Computed values

At the r2SCAN+rVV10 level, BiSn$_{2}$Ca$_{2}$ (P4/mbm, #127) shows an electric field gradient V$_{zz}$ at Bi of -79.7 ×10²¹ V/m², a Bi quadrupolar asymmetry parameter η$_{Q}$ of 0.00, an absolute value of the nuclear quadrupole coupling constant of bismuth of 813 MHz and a max. NQR freq. (Bi) of 136 MHz.
At the r²SCAN level, Ag$_{2}$RhMg$_{3}$ (P4/mmm, #123) shows an electric field gradient V$_{zz}$ at Rh of 3.65 ×10²¹ V/m², a Rh quadrupolar asymmetry parameter η$_{Q}$ of 0.00, an electric field gradient V$_{zz}$ at Ag of -1.47 ×10²¹ V/m² and an Ag quadrupolar asymmetry parameter η$_{Q}$ of 0.00.
According to r²SCAN, Pd3Pt3Zn (P63/m) has an electric field gradient V$_{zz}$ at Pd of 1.40 ×10²¹ V/m², a Pd quadrupolar asymmetry parameter η$_{Q}$ of 0.54, an absolute value of the nuclear quadrupole coupling constant of palladium of 22.3 MHz, a max. NQR freq. (Pd) of 6.36 MHz, an electric field gradient V$_{zz}$ at Zn of 2.23 ×10²¹ V/m² and a Zn quadrupolar asymmetry parameter η$_{Q}$ of 0.00.
At the r²SCAN level, WBa$_{3}$O$_{5}$Cl$_{2}$ (Cmcm, #63) shows an electric field gradient V$_{zz}$ at W of 38.6 ×10²¹ V/m² and a W quadrupolar asymmetry parameter η$_{Q}$ of 0.04.
According to r²SCAN, Ca2Rh4GeP3 (P-4m2) has an electric field gradient V$_{zz}$ at Ca of 0.94 ×10²¹ V/m², a Ca quadrupolar asymmetry parameter η$_{Q}$ of 0.70, an absolute value of the nuclear quadrupole coupling constant of calcium of 0.924 MHz, a max. NQR freq. (Ca) of 0.188 MHz, an electric field gradient V$_{zz}$ at Ge of -11.9 ×10²¹ V/m² and a Ge quadrupolar asymmetry parameter η$_{Q}$ of 0.00.
At the r²SCAN level, CoAg3Zn4 (P4/mmm) shows an electric field gradient V$_{zz}$ at Co of 4.22 ×10²¹ V/m², a Co quadrupolar asymmetry parameter η$_{Q}$ of 0.00, an absolute value of the nuclear quadrupole coupling constant of cobalt of 42.9 MHz and a max. NQR freq. (Co) of 9.19 MHz.
At the r²SCAN level, Co$_{3}$Fe$_{3}$Ge$_{2}$ (Pmmm, #47) shows an electric field gradient V$_{zz}$ at Ge of 4.32 ×10²¹ V/m², a Ge quadrupolar asymmetry parameter η$_{Q}$ of 0.46, an absolute value of the nuclear quadrupole coupling constant of germanium of 20.5 MHz and a max. NQR freq. (Ge) of 3.36 MHz.
At the r²SCAN level, Ti$_{6}$FeN$_{4}$ (Cmcm, #63) shows an electric field gradient V$_{zz}$ at Fe of 5.40 ×10²¹ V/m² and a Fe quadrupolar asymmetry parameter η$_{Q}$ of 0.83.